DFT results

We ran r2SCAN meta-GGA on EuAuSb [No. 194] and found that its unit cell volume (Z = 2) is 161.5 Å³.
We ran DFT-LDA on Mg<sub>2</sub>Bi<sub>2</sub>S<sub>4</sub>IBr [No. 8] and found that its unit cell volume is 475.3 Å³, its number of atoms in the cell is 20 and its volume per atom is 23.76 Å³.
When TiZrNbN3 [Fmm2] is calculated with revPBE, the unit cell volume is 266.2 Å³ and the number of atoms in the cell is 24.
We ran DFT (PBEsol) on MoNi2 [Cmcm] and found that its unit cell volume is 142.7 Å³ and its number of atoms in the cell is 12.
When InPbTe<sub>2</sub> [No. 123] is calculated with DFT (PBEsol), the unit cell volume (Z = 1) is 125.2 Å³.
When ScTa<sub>3</sub> [No. 225] is calculated with r2SCAN meta-GGA, the unit cell volume is 302.4 Å³ and the number of formula units Z is 4.
We ran PET-OMAD-S (machine-learned potential) on Cd<sub>3</sub>HgSe<sub>4</sub> [No. 26] and found that its unit cell volume is 452.9 Å³, its number of formula units Z is 2 and its volume per atom is 28.31 Å³.
When Ag<sub>3</sub>AlTe<sub>4</sub> [No. 121] is calculated with r2SCAN+rVV10, the unit cell volume is 485.8 Å³ and the number of atoms in the cell is 16.
We ran r2SCAN+rVV10 on CoFe<sub>7</sub> [No. 225] and found that its unit cell volume is 377.9 Å³ and its number of atoms in the cell is 32.
We ran DFT (PBE) on In<sub>3</sub>Al<sub>2</sub>As<sub>2</sub>Sb<sub>3</sub> [No. 44] and found that its unit cell volume is 621.3 Å³, its number of formula units Z is 2 and its volume per atom is 31.06 Å³.
We ran DFT (PBE) on B2 TiNi [No. 221] and found that its unit cell volume is 27.26 Å³ and its number of atoms in the cell is 2.
When Y2Ga2AlAs5 [R3m] is calculated with DFT (PBEsol), the unit cell volume (hexagonal axes) is 793.6 Å³, the number of formula units Z is 3 and the volume per atom is 26.45 Å³.
We ran DFT-LDA on PdCu<sub>3</sub> [No. 139] and found that its unit cell volume is 94.85 Å³, its number of formula units Z is 2 and its volume per atom is 11.86 Å³.
When Sc<sub>3</sub>Pb<sub>2</sub> [No. 166] is calculated with r2SCAN+rVV10, the unit cell volume (hexagonal axes) is 793.3 Å³ and the number of formula units Z is 6.
When ordered Sr<sub>0.75</sub>Ca<sub>0.25</sub>O [No. 221] is calculated with r2SCAN+rVV10, the unit cell volume is 129.8 Å³ and the number of atoms in the cell is 8.
When Ba<sub>3</sub>Ge<sub>4</sub> [No. 65] is calculated with r2SCAN meta-GGA, the unit cell volume (56 atoms) is 1768 Å³.
When LaYH<sub>6</sub>O<sub>6</sub> [No. 174] is calculated with DFT (PBE), the unit cell volume is 135.7 Å³ and the number of atoms in the cell is 14.
When NbVNi2 [P4/mmm] is calculated with r2SCAN meta-GGA, the unit cell volume is 51.28 Å³, the number of formula units Z is 1 and the volume per atom is 12.82 Å³.
We ran r2SCAN meta-GGA on CaLa<sub>3</sub>In<sub>12</sub> [No. 123] and found that its unit cell volume is 428.3 Å³ and its number of formula units Z is 1.
When Ba3Sc2WO9 [P-3m1] is calculated with r2SCAN meta-GGA, the unit cell volume (15 atoms) is 210.0 Å³ and the volume per atom is 14.00 Å³.
When InAlSb2 [R3m] is calculated with MACE-MPA-0 (machine-learned potential), the unit cell volume (hexagonal axes, 12 atoms) is 394.6 Å³.
We ran r2SCAN meta-GGA on Rb6BaSi8O20 [P4/mbm] and found that its unit cell volume (Z = 2) is 1117 Å³ and its volume per atom is 15.96 Å³.
We ran DFT-LDA on LiNO3 [R-3c] and found that its unit cell volume (hexagonal axes, Z = 6) is 261.3 Å³.
We ran PET-OMat-S (machine-learned potential) on NiCoAl5 [R3m] and found that its unit cell volume (hexagonal axes, 21 atoms) is 295.9 Å³.